We ran DFT (r2SCAN) on MgPuO4 (space group Cmmm) and found that its ρ is 7.50 g/cc, its energy above the convex hull of competing phases is 11 meV/atom and its cohesive energy (E_coh) is 5.49 eV per atom. When p-type conduction in vacancy-ordered double perovskite cesium hexaiodoplatinate(IV) is calculated with r2SCAN with spin–orbit coupling (remark: The undoped crystal's own electrons and holes change the coefficient by 10 μV/K or more up to 10¹⁹ per cm³ at 600 K and up to 10²⁰ at 900 K, and the second set's often at heavier doping and lower temperature too. Those values, of which some even have their sign reversed, hang on the gap, and on giving electrons and holes the same relaxation time. r2SCAN usually makes a gap too narrow. HSE06 gives these bands a gap of 1.04 eV), the highest power factor normalised by the relaxation time at 300 K is 13 ×10¹⁰ W/(m K² s), the highest power factor normalised by the relaxation time at 600 K is 33 ×10¹⁰ W/(m K² s) and the highest power factor normalised by the relaxation time at 900 K is 43 ×10¹⁰ W/(m K² s). When BeCd2S2Se (space group Imm2) is calculated with vdW-DF2, the electron effective mass is 0.13 mₑ. We ran DFT (PBEsol) on monoclinic HgSb2S4 (space group C2/m) and found that its lowest optical phonon frequency at Γ (imaginary shown as negative) is 19.92 cm-1. When Ta4FeSi (space group P4/mcc) is calculated with DFT (r2SCAN), the formation energy is -0.3 eV per atom. When orthorhombic Pt2PdPbO6 (space group Cmmm) is calculated with r2SCAN+rVV10, the formation energy is -0.8 eV per atom. When rhombohedral SnRu4Sc3 (space group R-3m) is calculated with DFT (r2SCAN), the minimum scandium–ruthenium bond distance d_min is 2.72 Å and the minimum ruthenium–tin bond distance d_min is 2.73 Å. When orthorhombic ScZnCsSe3 (space group Cmcm) is calculated with r2SCAN+rVV10, the average Bader charge of Cs is 0.81 e, the average Bader charge of Zn is 0.73 e, the average Bader charge of Sc is 1.82 e and the average Bader charge of Se is -1.12 e. When rhombohedral MgGeB2O6 (space group R-3) is calculated with DFT (r2SCAN), the B/G is 1.57, the speed of sound (longitudinal) is 8.72 km s⁻¹, the S-wave velocity VS is 5.12 km s⁻¹, the Debye velocity is 5.67 km s⁻¹, the θD is 821 K and the κph,min is 2.5 W/m·K. We ran r2SCAN with spin–orbit coupling on orthorhombic RhGaS3 (space group Pnma) and found that its conductivity-to-relaxation-time ratio (undoped, a direction, 900 K) is 0.00032 ×10¹⁸ per Ω m s, its undoped electrical conductivity over relaxation time along the b axis at 900 K is 0.00068 ×10¹⁸ per Ω m s and its conductivity-to-relaxation-time ratio (undoped, c direction, 900 K) is 0.00030 ×10¹⁸ per Ω m s. We ran r2SCAN with spin–orbit coupling on electrons in tetragonal CsAuI3 perovskite (space group I4/mmm) (remark: The undoped crystal's own electrons and holes change the coefficient by 10 μV/K or more up to 10¹⁸ per cm³ at 600 K and up to 10¹⁹ at 900 K, and the second set's often at heavier doping and lower temperature too. Those values hang on the gap, and on giving electrons and holes the same relaxation time. r2SCAN usually makes a gap too narrow. HSE06 gives these bands a gap of 0.73 eV) and found that its 600 K Seebeck coefficient when doped to 1e+18 carriers per cubic centimeter is -296 μV/K, its 600 K Seebeck coefficient when doped to 1e+19 carriers per cubic centimeter is -362 μV/K, its 600 K Seebeck coefficient when doped to 1e+20 carriers per cubic centimeter is -175 μV/K and its 600 K Seebeck coefficient when doped to 1e+21 carriers per cubic centimeter is -44 μV/K. When VCrGaN (space group Pmma) is calculated with DFT (r2SCAN), the max. atomic moment is 2.34 μB, the magnetization is 0.00 T and the Fermi-level spin polarization magnitude is 0.00 %.